Computed values

Crystal, Symmetry, System, Method, Remark, Result
AgZn2AlTe4, I-42m, Ag on Zn's site, r2SCAN+rVV10 with HSE06 band edges, -, number of unpaired electrons in the 0 charge state 1; number of unpaired electrons in the -1 charge state 0.00
orthorhombic SeSn, Pnma, interstitial Sn (Snᵢ), r2SCAN+rVV10 with HSE06 band edges, -, number of unpaired electrons in the +2 charge state 0.00; number of unpaired electrons in the +1 charge state 1; number of unpaired electrons in the 0 charge state 0.00
Bi₂O₉Si₃, P6₃/m, "C substituting for O (CO), crystallographic site 12i, (x, y, z) = (0.08, 0.66, 0.61)", r2SCAN with HSE06 band edges, -, number of unpaired electrons in the +4 charge state 0.00; number of unpaired electrons in the +2 charge state 0.00; number of unpaired electrons in the +1 charge state 1; number of unpaired electrons in the -1 charge state 1; number of unpaired electrons in the -2 charge state 0.00
LaO₉V₃, P2₁/m, "Si substituting for vanadium (Si_V), Wyckoff position 2e at (0.74, 0.25, 0.35)", r2SCAN with HSE06 band edges, -, number of unpaired electrons in the +1 charge state 0.00; number of unpaired electrons in the 0 charge state 1; number of unpaired electrons in the -1 charge state 0.00
n = 2 Ruddlesden–Popper O₇Sr₃Ti₂, -, "Ti-on-Sr antisite defect (TiSr), Wyckoff position 4e at (0, 0, 0.18)", r2SCAN with HSE06 band edges, further charges may be stable, number of unpaired electrons in the +2 charge state 0.00; number of unpaired electrons in the +1 charge state 1
double perovskite Ca₂MgO₆W, -, Nb substituting for W (NbW), r2SCAN with HSE06 band edges, -, number of unpaired electrons in the +1 charge state 0.00; number of unpaired electrons in the 0 charge state 1; number of unpaired electrons in the -1 charge state 0.00
In₂Te₃, I4₁md, "missing Te atom (VTe), at (0, 0.24, 0.23) on the 8b Wyckoff position", r2SCAN+rVV10 with HSE06 band edges, -, number of unpaired electrons in the +2 charge state 0.00; number of unpaired electrons in the 0 charge state 0.00; number of unpaired electrons in the -1 charge state 1; number of unpaired electrons in the -2 charge state 0.00
M-type LuTaO4, C2/c, V on Ta's site, r2SCAN with HSE06 band edges, further charges may be stable, number of unpaired electrons in the 0 charge state 0.00; number of unpaired electrons in the -1 charge state 1; number of unpaired electrons in the -2 charge state 2